Computed values

| formula | symmetry | theory | C46 [GPa] |
|---|---|---|---|
| monoclinic ZrInCuSe3 | P21/m | r2SCAN | 3.8 |